r²SCAN predicts that ScNi5Sb [#123] has an electric field gradient Vzz at Sc of 0.28 ×10²¹ V/m², an asymmetry parameter of the electric field gradient at Sc of 0.00, an absolute value of eQV_zz/h at the scandium nucleus of 1.48 MHz, a highest-frequency Sc NQR line of 0.316 MHz, an electric field gradient Vzz at Sb of -2.00 ×10²¹ V/m² and an asymmetry parameter of the electric field gradient at Sb of 0.00.
r2SCAN+rVV10 gives ReO2F3 [#14] a second-order elastic constant C46 of 1.9 GPa.
HSE06 predicts that a neutral Cu vacancy defect (next to 9 Cu and 3 Rh) in RhCu5 [#155] (calculated in a cell of 24 atoms) has a DOS within ~0.4 eV of EF of 0.309 states/eV per atom.
r²SCAN gives Ba4Al5 [#194] a second-order elastic constant C11 of 65.0 GPa, a second-order elastic constant C12 of 10.0 GPa, a second-order elastic constant C13 of 14.3 GPa, a second-order elastic constant C33 of 56.4 GPa and a second-order elastic constant C44 of 18.6 GPa.
r2SCAN+rVV10 shifted to the HSE06 gap predicts that C8H20I4N2O2Pb [#15] has a refractive index at 589 nm normal to the ab plane of 2.02, a refractive index n along [010] at λ = 589 nm of 2.24 and a real part of the refractive index for E ∥ a at 589 nm of 2.29.
HSE06+BSE gives CS2 [Pbcn] an Eb (lowest direct exciton) of 2.243 eV.
r²SCAN gives W62Ta27Ni11 glass (at.%) (remark: a learned potential made the glass) a mass density (ρ) of 17.214 g/cm3, a mean number of nearest neighbours of 12.747, a bond length averaged over all bonds of 2.875 Å and a formation energy of 0.266 eV/atom.
r²SCAN gives La3Pd4Cu4 [#71] a 3d orbital population per Cu atom (occupied states) of 9.7 and a centroid of the occupied Cu 3d PDOS (EF = 0) of -2.85 eV.
r²SCAN gives SrCo4In6 [Fmm2] a Co–Co nearest-neighbor distance of 2.36 Å, a shortest Co–In bond length of 2.57 Å and a shortest Sr–In bond length of 3.32 Å.
LDA (VWN) predicts that NbTe2 [R3m] has a DOS within ~0.2 eV of EF of 0.975 states/eV per atom and a Fermi-surface average of vF of 2.469 10⁵ m/s.
r²SCAN predicts that alpha-BaCaAlF7 has a density-of-states mass of conduction electrons of 0.54 m₀, a NC (300 K) of 9.9e+18 cm^-3, an energy separation between the two lowest conduction bands of 0.23 eV, a valence-band density-of-states effective mass of 17 m₀, a valence-band effective DOS at room temperature of 1.8e+21 cm^-3 and an energy spacing of the two uppermost valence bands of 0.00 eV.
LDA predicts that GaVO4 [#63] has a volume of 11.1 Å3/atom.